{"formula": "Mg2BN2Cl", "sg": "Pbca", "xc": "r²SCAN", "electron effective mass along c [m0]": 0.39, "me* along a [m0]": 0.40, "me*[010] [m0]": 0.46}
{"formula": "LuMn4Al8", "sg": "I4/mmm", "xc": "r²SCAN", "computed electronic band gap [eV]": 0.00}
{"formula": "Ca2(Se2O5)(SeO3)", "sg": "P-1", "case": "S at the O position, 2i position, fractional coordinates 0.25, 0.07, 0.96", "xc": "r2SCAN with HSE06 band edges", "remark": "further charges may be stable", "ZPL energy for electron capture by the +2 charge state [eV]": 3.23, "Franck–Condon shift for electron capture at charge +2 [eV]": 1.96, "mean phonon energy of the q → q − 1 electron-capture transition with q = +2 [meV]": 32, "lower bound to the Huang-Rhys S factor for electron capture at a centre in charge state +2": 61.0, "classical energy barrier to non-radiative electron capture by the defect in charge state +2 [eV]": 0.20, "Eem (radiative e⁻ capture, initial charge +2) [eV]": 1.27}
{"formula": "RuGe", "sg": "P6/mmm", "xc": "LDA", "density of electronic states g(E) within roughly 0.2 eV on either side of the Fermi level [states/eV per atom]": 1.294}